Simulation summary

* cubic HoTl (110)/monoclinic Y2SiO5 (20-1) interface: r2SCAN+rVV10 shortest interatomic distance across the interface 2.17 Å, potential step due to the interface dipole 1.59 eV
* tetragonal CuAl2 (211)/tetragonal BiOF (001) interface: r2SCAN+rVV10 shortest interatomic distance across the interface 1.77 Å, potential step due to the interface dipole 0.32 eV
* cubic Ge (100)/tetragonal InGaSb2 (001) [zincblende (100)] interface: r2SCAN+rVV10 shortest interatomic distance across the interface 2.43 Å
* cubic LaZn (100)/orthorhombic BaTiO3 (100) interface: r2SCAN+rVV10 shortest interatomic distance across the interface 2.49 Å, potential step due to the interface dipole -0.995 eV